DFT results

[HSE06 + spin-orbit coupling] GST124 (GeSb2Te4) (Pbam): undoped thermopower at 300 K with ∇T along a = 198 μV/K, undoped thermopower at 600 K with ∇T along a = 122 μV/K, undoped thermopower at 900 K with ∇T along a = 94 μV/K, b-axis Seebeck coefficient αb (undoped, T = 300 K) = -730 μV/K, b-axis Seebeck coefficient αb (undoped, T = 600 K) = -398 μV/K, b-axis Seebeck coefficient αb (undoped, T = 900 K) = -263 μV/K